At the ensemble Monte Carlo (on r²SCAN's valleys corrected by HSE06) level, AlGa3P4 (I-42m) shows a drift velocity of electrons at 100 kV/cm of 1.01 10⁷ cm/s.
According to ensemble Monte Carlo (on r²SCAN's valleys corrected by HSE06, with an input set by hand), HfSe3 (P2_1/m) (bands: hse06, direction: fastest, kelvin: 300, field: 100, length: 50, deformation: 0.7) (remark: with an input chosen by hand, with couplings borrowed from higher states) has a drift velocity of electrons at 100 kV/cm of 1.30 10⁷ cm/s, a mean energy of electrons at 100 kV/cm of 0.169 eV, a mean velocity of electrons over their first 50 nm at 100 kV/cm of 1.37 10⁷ cm/s and an electron mobility along the field by Monte Carlo of 230 cm²/(V s).
According to ensemble Monte Carlo (on r²SCAN's valleys corrected by HSE06), RuAsTe (P2_1/c) has a drift velocity of electrons at 100 kV/cm of 0.64 10⁷ cm/s.